With r2SCAN, we obtain for CaB3O5(OH) [Pna21] a gap slope with pressure of 46.3 meV/GPa, a calculated gap slope with log volume of -4.85 eV, a calculated least direct gap slope with log volume of -5.05 eV and a hydrostatic bulk modulus of 105 GPa. Calculations on monoclinic ZnRbCsBr4 [P21/m] with r²SCAN+rVV10 yield a mean phonon frequency (Cs) of 48 cm-1, a mean phonon frequency (Rb) of 68 cm-1, a mean phonon frequency (Zn) of 155 cm-1 and a mean phonon frequency (Br) of 91 cm-1. With r2SCAN, we obtain for tetragonal Ga2Sc5Si [I4/mcm] a field gradient Vzz (Ga) of -4.33 ×10²¹ V/m², a field gradient's asymmetry (Ga) of 0.94, a quadrupole coupling size (Ga) of 17.9 MHz, a highest NQR line (Ga) of 10.2 MHz, a field gradient Vzz (Si) of 0.76 ×10²¹ V/m² and a field gradient's asymmetry (Si) of 0.00. With r2SCAN, we obtain for rhombohedral Pd6Ba2SbP [R-3m] an electrons per atom (filled shells, Sb 5p) of 3.8, a band centre from the Fermi level (filled shells, Sb 5p) of -3.37 eV, an electrons per atom (filled shells, P 3p) of 3.7 and a band centre from the Fermi level (filled shells, P 3p) of -4.44 eV. Calculations on C11H6ClO3P [P-1] with r²SCAN+rVV10 yield a nearest neighbours (C–H) of 1.08 Å, a nearest neighbours (C–O) of 1.20 Å, a nearest neighbours (C–C) of 1.37 Å, a nearest neighbours (P–O) of 1.61 Å and a nearest neighbours (P–Cl) of 2.12 Å. With r2SCAN, we obtain for orthorhombic RuCo5Hf6 [Immm] a mean Bader charge (Hf) of 1.41 e, a mean Bader charge (Co) of -1.30 e and a mean Bader charge (Ru) of -1.94 e. Calculations on AlInAs2(100) (P-4m2) [zincblende (110)]/CdP2(100) (Pna21) with r²SCAN+rVV10 with HSE06 band edges yield a valence offset (film less substrate) of 0.251 eV and a conduction offset (film less substrate) of -0.468 eV. Calculations on Ba2SrSb2 [P-3m1] (at 300 K) with r²SCAN+rVV10 yield a median free path (heat carriers) of 16 nm, a median speed (heat carriers) of 1.7 km/s and a median lifetime (heat carriers) of 8.4 ps. Calculations on KLi2PbF8 [P-1] with r2SCAN yield an electron density of states mass of 5.6 m_e, an effective density of conduction states at 300 K of 3.3e+20 per cm³, a distance to the next conduction band of its spin of 1.44 eV, a distance to the conduction bottom of the other spin of 1.25 eV, a hole mass of 25 m_e and a hole density of states mass of 15 m_e. Calculations on free holes in monoclinic barium molybdate(VI) [P21/m] with r²SCAN + SOC yield a Seebeck coefficient at 300 K (doping 1e+18 per cm³) of 745 μV/K, a Seebeck coefficient at 300 K (doping 1e+19 per cm³) of 547 μV/K, a Seebeck coefficient at 300 K (doping 1e+20 per cm³) of 350 μV/K and a Seebeck coefficient at 300 K (doping 1e+21 per cm³) of 163 μV/K. Calculations on monoclinic MoNb2O6 [P2/c] with r²SCAN+U yield an electron density of states mass of 2.8 m_e, an effective density of conduction states at 300 K of 1.2e+20 per cm³, a distance to the next conduction band of its spin of 0.03 eV, a hole mass of 2.8 m_e, a hole density of states mass of 4.3 m_e and an effective density of valence states at 300 K of 2.2e+20 per cm³. Calculations on AgTi(SO4)2 [C2/m] with r²SCAN+U yield a Curie Weiss temperature of -1.3 K. With HSE06, we obtain for Ta on Si's site in amorphous Si4O5N2 (mean over sites) (remark: this method missed its lab check in oxides; a learned potential made the glass; HSE06 spreads holes too much in silica) a vertical level above valence band (charge +1 to 0) of 4.32 eV, a vertical level below conduction band (charge +1 to 0) of 1.14 eV, a vertical level above valence band (charge 0 to +1) of 1.77 eV, a vertical level below conduction band (charge 0 to +1) of 3.68 eV, a vertical level above valence band (charge -1 to 0) of 1.21 eV and a vertical level below conduction band (charge -1 to 0) of 4.24 eV. Calculations on P63/mmc Ti3Al(10-10) on I41/a NbO2(100) with r²SCAN+rVV10 with HSE06 band edges (remark: this method failed a lab check: a barrier's change between two metals on one substrate) yield an electron barrier of 0.457 eV and a hole barrier of 1.06 eV. With r2SCAN, we obtain for tetragonal Zn5Y4Ba [P4/mmm] a reflectance (450 nm) of 50 %, a reflectance (550 nm) of 50 %, a reflectance (633 nm) of 52 % and a reflectance (650 nm) of 51 %. With r²SCAN with HSE06 band edges, we obtain for the lutetium self-interstitial (Lu_{i}) in orthorhombic Lu2BaO4 [Pnma] (remark: further charges may be stable) a unpaired electrons (charge +3) of 0.00 and a unpaired electrons (charge +2) of 1. Calculations on orthorhombic Sn2Mg2Sc [Cmcm] with r2SCAN yield a permittivity at 633 nm (ε1) of -8.4 and a permittivity at 633 nm (ε2) of 32. Calculations on trigonal Pt2Se3S [P-3m1] with r²SCAN+rVV10 yield a formation energy of -0.4 eV per atom. Calculations on Hf4CS5 [C2/m] with r2SCAN yield an elastic constant (C44) of 63.7 GPa, an elastic constant (C55) of 45.4 GPa, an elastic constant (C66) of 65.6 GPa, an elastic constant (C15) of 1.5 GPa, an elastic constant (C25) of -8.0 GPa and an elastic constant (C35) of -12.0 GPa. Calculations on Hf2O [P-3m1] with N12 yield a volume of 15 Å³ per atom. With r2SCAN, we obtain for orthorhombic PtVB [Cmcm] a unscreened plasma energy of free electrons of 5.09 eV, a least unscreened plasma energy over polarisations of 2.93 eV, a lowest plasmon of 16.63 eV, a plasmonic quality −ε1/ε2 at 633 nm of 0.04, a sunlight absorbed by an opaque piece of 36 % and a daylight through a 10 nm film of 16 %. With r2SCAN, we obtain for hexagonal Ti6BP2 [P-62m] a resistivity times mean free path along worst axis of 77.1 ×10⁻¹⁶ Ω m². Calculations on monoclinic Ag2BaGeSe3S [Cm] with r2SCAN yield a volume of 26 Å³ per atom. Calculations on yttrium substituting for lanthanum (Y_{La}) in cubic lanthanum(III) oxide (site 8a at 0 0 0, in the growth that favours it most) with r²SCAN with HSE06 band edges yield a formation energy with Fermi level at valence band top (charge +1) of -0.29 eV and a formation energy with Fermi level at valence band top (charge 0) of 0.26 eV. Calculations on orthorhombic V2BaK4S8 [Ibam] with r²SCAN+rVV10 yield a calculated band gap of 1.8 eV. Calculations on antiperovskite Sr3SnO [Pm-3m] with r2SCAN yield a density of 4.84 g/cm³, an energy above competing phases of -55 meV/atom, a cohesive energy of 3.98 eV/atom and a states at Fermi level of 0.00 per eV per atom. In experiments on it, the density is 4.78 g/cm³ (perovskite type). With HSE06+D3(BJ), we obtain for monoclinic C2H5N3O3 [Cc] (at 3 GPa) (remark: doubtful) a hole mass (harmonic mean over directions) of 3.524 m_e. Calculations on MgNiO3 [R-3] with r²SCAN+U yield a formation energy of -1.7 eV per atom. Calculations on monoclinic CuPbNaS2 [P2/c] with r2SCAN yield a hole mass (at 4° from [10−1]) of 0.49 m_e, a hole mass (at 2° from [101]) of 0.70 m_e and a hole mass (along b) of 0.95 m_e. Calculations on tetragonal Co2TmB2C [I4/mmm] with r2SCAN yield a states at the Fermi level of 0.44 per eV per atom. With r²SCAN+rVV10, we obtain for a film of Mg(10-10) (P63/mmc) on Fe3Al2Si4(001) (Cmcm) a work of separation of 2.20 J/m², a shortest distance across of 2.52 Å and a contact potential of -0.369 eV. Calculations on monoclinic Mg3SeS2 [Cc] with r2SCAN yield an energy above hull of 27 meV/atom, a cohesive energy of 3.84 eV/atom and a density of 2.51 g/cm³.